Calculated properties

r2SCAN gives Hf<sub>2</sub>CoPtGe<sub>2</sub> (space group P3m1) a conventional cell volume (Z = 1) of 99.16 Å³.
PBEsol gives CaPbAg<sub>4</sub>Ge<sub>2</sub>S<sub>8</sub> (space group P222) a cell volume of 340.6 Å³ and a number of formula units Z of 1.
PET-MAD-S 1.6 (machine-learned potential) predicts that Rb<sub>2</sub>AgNbS<sub>4</sub> (space group Fddd) has a unit cell volume (Z = 8) of 1924 Å³.
PBEsol gives NaAg<sub>3</sub>HfTe<sub>4</sub> (space group P-43m) a unit cell volume (9 atoms) of 281.2 Å³ and a volume per atom of 31.24 Å³.